DFT-r2SCAN run on Y2Rh4Al3Ga (Amm2, No. 38) finished: unit cell volume = 355.1 Å³, number of formula units Z = 2
optB88-vdW run on TiPt8 (I4/mmm) finished: volume of the unit cell (18 atoms) = 280.2 Å³
DFT-r2SCAN run on KAl2SbO6 (Cm, No. 8) finished: volume of the conventional unit cell (100 atoms) = 1172 Å³, volume per atom = 11.72 Å³
DFT (LDA) run on PtAl3 (Pmmn, No. 59) finished: unit cell volume (Z = 2) = 122.3 Å³, volume per atom = 15.29 Å³
r²SCAN+rVV10 run on K2PtH6 (Fm-3m) finished: cell volume (Z = 4) = 518.4 Å³
DFT-PBE run on FePdB2 (Amm2, No. 38) finished: unit-cell volume = 74.52 Å³, number of atoms in the cell = 8
DFT-r2SCAN run on Nb5W (P4/mmm, No. 123) finished: volume of the conventional unit cell (Z = 1) = 105.4 Å³
DFT-r2SCAN run on Ag2PbP2 (Cmcm) finished: volume of the unit cell (20 atoms) = 434.6 Å³, volume per atom = 21.73 Å³
AM05 run on CdZrO3 (R3c, No. 161) finished: unit cell volume (hexagonal axes, 30 atoms) = 389.3 Å³
AM05 run on Sc2SnSe4 (C2/m) finished: conventional cell volume (Z = 2) = 365.4 Å³, volume per atom = 26.10 Å³
DFT-PBEsol run on HfZr3O8 (I-42m, No. 121) finished: unit cell volume = 265.3 Å³, number of formula units Z = 2
DFT-PBE run on CuAl2-type CrSb2 (I4/mcm) finished: unit cell volume (Z = 4) = 244.3 Å³, volume per atom = 20.36 Å³